r2SCAN+rVV10 predicts that Si2H6S (Pbcn) has an energy above hull of 0.0 meV/atom, a cohesive energy of 3.10 eV/atom and a density of 1.28 g/cm³.
r2SCAN+U+rVV10 gives orthorhombic CoMnO4 (Pmc21) a gap slope with pressure of -30.1 meV/GPa, a calculated gap slope with log volume of 1.36 eV, a calculated least direct gap slope with log volume of 1.18 eV, a log moment slope with log volume of 0.16 and a hydrostatic bulk modulus of 45.1 GPa.
r2SCAN + SOC predicts that hexagonal Y2Fe3Ru (P63/mmc) has an orbital moments (spins along c, Y) of -0.003 μB, an orbital moments (spins along a, Y) of -0.004 μB and an orbital moments (spins along a, Ru) of 0.015 μB.
r²SCAN predicts that YAG (Y3Al5O12) (Ia-3d) (at 600 K) has a median free path (heat carriers) of 71 nm, a median speed (heat carriers) of 4.7 km/s and a median lifetime (heat carriers) of 11 ps.
r²SCAN gives trigonal Sr2Zn2O2SeS (P3m1) an elastic constant (C11) of 117 GPa, an elastic constant (C12) of 52.3 GPa, an elastic constant (C13) of 42.9 GPa, an elastic constant (C33) of 90.9 GPa, an elastic constant (C44) of 33.0 GPa and an elastic constant (C14) of 1.5 GPa.
the study of a defect (r2SCAN, against HSE06's band edges) gives interstitial F in CoGaAl2O6 (Pc) a defect's formation energy in mid-gap, under the growth that favours it of 4.63 eV and a mid-gap cost of interstitial F from its element of 1.84 eV.
r2SCAN+U predicts that orthorhombic CoV2O6·2H2O (Pnma) has a magnetic moment of 0.00 μB per atom.
r2SCAN+rVV10 gives trigonal KNaIrCl6 (P-31c) an energy above hull of 63 meV/atom, a cohesive energy of 3.30 eV/atom, a density of 3.15 g/cm³, a formation energy with spin-orbit coupling of -1.374 eV/atom and a cohesive energy with spin-orbit coupling of 3.21 eV/atom.